Crystal	Space group	Case	Functional	Remark	Result
Zn2NiV3O8	C2	-	r2SCAN+U	-	energy separation to the next valence band of the same spin 0.01 eV
La2TiO5	Pnma	-	DFT (r2SCAN)	-	zz component of the Ti electric-field-gradient tensor in its principal axis system -5.62 ×10²¹ V/m²; (V$_{xx}$ − V$_{yy}$)/V$_{zz}$ at the Ti site 0.18; magnitude of e²qQ/h at the Ti site 33.6 MHz; highest Ti NQR frequency 7.17 MHz
PuK$_2$I$_4$Cl$_2$	No. 12	-	r2SCAN+rVV10	-	hole effective mass along the b axis 0.60 m_e; m* of holes at 5° from the c-axis 1.1 m_e; m$_h$ at 5° to the (100) plane normal 6.8 m_e
chalcopyrite AgFeSe2	I-42d	-	AM05	-	volume per atom 23 Å^3/atom
wurtzite ZnO	P63mc	Li on Zn's site next to N on O's site	PBE0	Li_Zn probably holds its hole too weakly here	association energy for (Li$_\text{Zn}$-N$_\text{O}$)′ formed from Li$_\text{Zn}$′ + N$_\text{O}^{×}$ (> 0 is attractive) 0.29 eV
PuAc$_2$Na$_3$Te$_6$	No. 12	-	r2SCAN+rVV10	-	nearest-neighbour Pu–Te distance 3.18 Å; nearest-neighbour Na–Te distance 3.23 Å; nearest-neighbour Ac–Te distance 3.30 Å
amorphous In–O (40 at.% In and 60 at.% O)	-	vacancy on the In site, site average	hybrid DFT (HSE06)	this method failed its lab check; a learned potential made the glass	(2−/3−) charge transition level above the VBM 1.43 eV; (2−/3−) charge transition level below the CBM 0.69 eV; (1−/3−) charge transition level above the VBM 1.82 eV; (1−/3−) charge transition level below the CBM 0.30 eV
CuK$_5$Sb$_2$	No. 166	-	DFT (r2SCAN)	-	formation enthalpy -0.5 eV/atom
TmAgSn	P63mc	-	DFT (r2SCAN)	-	bulk modulus K 81 GPa
NiCu	Pmmn	-	DFT (r2SCAN)	-	11 component of the elastic stiffness tensor in Voigt notation 306 GPa; 12 component of the elastic stiffness tensor in Voigt notation 114 GPa; 13 component of the elastic stiffness tensor in Voigt notation 159 GPa; 22 component of the elastic stiffness tensor in Voigt notation 345 GPa; 23 component of the elastic stiffness tensor in Voigt notation 116 GPa; 33 component of the elastic stiffness tensor in Voigt notation 288 GPa
Bi$_2$Te$_3$/Bi$_2$Se$_3$ vdW heterojunction	-	-	HSE06 with r2SCAN's spin-orbit shift	-	calculated energy gap of Bi$_2$Se$_3$ 0.915 eV
Ta2RhPt	P4/mmm	-	DFT (r2SCAN)	-	formation enthalpy -0.6 eV/atom
CaCN2	P63/mmc	-	DFT-PBEsol	doubtful	average lattice thermal conductivity at 300 K 16.02 W/mK; 300 K lattice thermal conductivity (LTC) transverse to the c axis 16.42 W/mK; lattice thermal conductivity in the c direction at 300 K 15.23 W/mK; κ$_l$,avg (300 K, no isotope scattering) 16.24 W/mK
Hg4SeTe3	Amm2	-	DFT (r2SCAN)	-	density 7.719 g/cm^3; mean nearest-neighbor separation 2.764 Å; lattice parameter a 4.584 Å; unit cell dimension b 9.172 Å; unit cell dimension c 12.94 Å; ⟨d$_{NN}$⟩ (Hg site, 4-fold coordination) 2.807 Å
Nb$_2$BaO$_6$	No. 55	vacancy on the Nb sublattice	r2SCAN with HSE06 band edges	-	no. of unpaired e⁻ (charge +3) 2; no. of unpaired e⁻ (charge +2) 1; no. of unpaired e⁻ (charge +1) 0.00; no. of unpaired e⁻ (charge 0) 1; no. of unpaired e⁻ (charge -5) 0.00
amorphous Ga0.9Hf0.1O1.55 on InP	-	-	r2SCAN with hybrid band edges	a learned potential made the glass; this method failed its lab check	conduction band offset (CBO, Ga$_{0.9}$Hf$_{0.1}$O$_{1.55}$ minus InP) 0.848 eV; valence band offset (VBO, barrier for holes from InP into Ga$_{0.9}$Hf$_{0.1}$O$_{1.55}$) 2.694 eV
TcReS$_4$	No. 2	-	r2SCAN+rVV10	-	zz component of the Re electric-field-gradient tensor in its principal axis system 6.61 ×10²¹ V/m²; (V$_{xx}$ − V$_{yy}$)/V$_{zz}$ at the Re site 0.62; magnitude of e²qQ/h at the Re site 310 MHz; highest Re NQR frequency 87.4 MHz; zz component of the Tc electric-field-gradient tensor in its principal axis system 2.97 ×10²¹ V/m²; (V$_{xx}$ − V$_{yy}$)/V$_{zz}$ at the Tc site 0.54
MnP$_4$O$_{12}$	No. 14	-	r2SCAN+U shifted to the HSE06 gap	-	refractive index n (λ → ∞) 1.80; high-frequency dielectric constant 3.22; RI at 589 nm 1.86; double refraction at long wavelengths 0.042; 589 nm birefringence 0.054; ν$_d$ 13
YKCs$_2$Br$_6$	No. 14	-	r2SCAN+rVV10	-	average volume of cesium atoms by Bader partitioning 40.8 Å³; average volume of potassium atoms by Bader partitioning 20.5 Å³; average volume of yttrium atoms by Bader partitioning 14.6 Å³; average volume of bromine atoms by Bader partitioning 44.2 Å³
ZrMnTe$_3$	No. 11	-	r2SCAN+rVV10	-	abs(m$_{spin}$) on Mn (SOC) 4.34 μ_B
amorphous Al$_{0.86}$Hf$_{0.07}$Si$_{0.07}$O$_{1.57}$	-	-	r2SCAN+rVV10	a learned potential made the glass; this method failed its lab check; its conductivities tend to be low	100 K thermal conductivity by the Allen-Feldman (AF) method 0.490 W/mK; 150 K thermal conductivity by the Allen-Feldman (AF) method 0.795 W/mK; 200 K thermal conductivity by the Allen-Feldman (AF) method 1.04 W/mK; 250 K thermal conductivity by the Allen-Feldman (AF) method 1.22 W/mK; 400 K thermal conductivity by the Allen-Feldman (AF) method 1.52 W/mK; 500 K thermal conductivity by the Allen-Feldman (AF) method 1.62 W/mK
CaPO3F·2H2O	P-1	-	r2SCAN+rVV10 shifted to the HSE06 gap	-	absorption threshold for vertical transitions at α = 1 μm⁻¹ 8.00 eV; calculated excess of the optical onset over the energy gap 0.80 eV; absorption threshold for vertical transitions at α = 10 μm⁻¹ 9.10 eV; direct contribution to the absorption coefficient at 589 nm 0.00 per μm; η$_{max}$ of an ideal 0.5 μm thick solar cell (direct transitions only) 0.0 %
Sc$_5$FrTe$_8$	No. 12	-	r2SCAN+rVV10	-	nearest-neighbour Sc–Te distance 2.85 Å; nearest-neighbour Fr–Te distance 3.98 Å
V$_3$TlO$_8$	No. 11	-	r2SCAN shifted to the HSE06 gap	-	refractive index n (λ → ∞) 2.28; high-frequency dielectric constant 5.22; RI at 589 nm 2.41; double refraction at long wavelengths 0.146; 589 nm birefringence 0.199; ν$_d$ 13